Calculated properties

Ga3ScO6 in R3, #146 was studied in GFN1-xTB (tight binding), where its unit cell volume (hexagonal axes) equals 302.3 Å³ and its number of formula units Z equals 3. Ru2NiCu2Al5 in Cm, #8 was studied in r2SCAN+rVV10, where its unit cell volume equals 282.0 Å³, its number of formula units Z equals 2 and its volume per atom equals 14.10 Å³. Within r2SCAN meta-GGA, YNb6Sn6 in P6/mmm, #191 is found to have a unit cell volume of 278.1 Å³ and a number of formula units Z of 1. Within r2SCAN meta-GGA, B33 HfNi is found to have a unit cell volume (Z = 4) of 127.8 Å³. Within MACE-MPA-0 (machine-learned potential), AuSn in P21/m, #11 is found to have a unit cell volume of 91.42 Å³ and a number of formula units Z of 2. Sc6ZnAl5 in Cmmm, #65 was studied in MACE-MPA-0 (machine-learned potential), where its unit cell volume (Z = 2) equals 465.3 Å³. Pt2NiAl3 in P4/mmm, #123 was studied in PET-OMat-S (machine-learned potential), where its unit cell volume (Z = 1) equals 83.05 Å³. Within SevenNet-l3i5 (machine-learned potential), Ba3SrZr4O12 in Pm, #6 is found to have a unit cell volume of 302.9 Å³ and a number of atoms in the cell of 20. Li2Tl in P6/mmm, #191 was studied in r2SCAN meta-GGA, where its unit cell volume (Z = 1) equals 57.12 Å³. Within HSE06 hybrid DFT, ZrNb2Si2C5 in R3m, #160 is found to have a unit cell volume (hexagonal axes, 30 atoms) of 389.6 Å³. SnGe in P63mc, #186 was studied in GFN1-xTB (tight binding), where its unit cell volume (4 atoms) equals 113.2 Å³. Within r2SCAN+rVV10, MgSc2Te4 in Fd-3m is found to have a unit cell volume of 1751 Å³ and a number of formula units Z of 8.